DFT results

r²SCAN+rVV10 shifted to the HSE06 gap gives triclinic C10H18N8O14U (P-1, no. 2) a refractive index at long wavelengths of 1.66, an electronic permittivity of 2.77, a refractive index at 589 nm of 1.69, a birefringence at long wavelengths of 0.176, a birefringence at 589 nm of 0.192 and a Abbe number of 34.
r²SCAN shifted to the HSE06 gap gives monoclinic Ca3USc2P6 (C2/m, no. 12) a refractive index at long wavelengths of 3.47, an electronic permittivity of 12.0, a refractive index at 589 nm of 4.32, a birefringence at long wavelengths of 0.313, a birefringence at 589 nm of 0.453 and an onset of direct absorption at 1 per μm of 1.53 eV.